Computed values

Mg$_{30}$NiTiO$_{32}$ in P4/mmm by r2SCAN+U => nickel 3d occupation number per atom 8.9, centre of gravity of the occupied Ni 3d states with respect to the top of the valence band -2.01 eV, titanium 3d occupation number per atom 2.2, centre of gravity of the occupied Ti 3d states with respect to the top of the valence band -4.70 eV, oxygen 2p occupation number per atom 5.5, centre of gravity of the occupied O 2p states with respect to the top of the valence band -6.00 eV
Na$_2$Lu(CO$_3$)$_2$F in C2/c by hybrid DFT (HSE06) => computed E$_{gap}$ 6.8 eV
CrTiN$_2$ in R$\bar{3}$m by DFT (r2SCAN) => volume-normalized absorption cross section of a small nanosphere in water (400–700 nm) 15 μm²/μm³, volume-normalized absorption cross section of a small nanosphere in water (700–1350 nm) 11 μm²/μm³
Y2AuCu in Amm2 by DFT (r2SCAN) => electron-phonon coupling constant λ 0.432, electronic mean free path ℓ at 300 K 4.895 nm
BiSb3Te6 in Cm, Pm on Bi's site, in the growth that favours it most by r2SCAN+rVV10 with HSE06 band edges => defect formation energy at the valence band maximum (q = 0) 0.75 eV
Mg3Pd4In2 in P-3m1 by vdW-DF-cx => electronic density of states near the Fermi level (within about 0.2 eV) 0.354 states/eV per atom
RhGeO$_4$ in Cmmm by DFT (r2SCAN) => ⟨q$_{Bader}$⟩(Rh) 1.71 e, ⟨q$_{Bader}$⟩(Ge) 2.55 e, ⟨q$_{Bader}$⟩(O) -1.07 e
HfS2 in R-3m, Nb on Hf's site by r2SCAN+rVV10 with HSE06 band edges => (+/0) thermodynamic transition level above the valence band edge 0.95 eV, donor ionization energy (+/0) 0.87 eV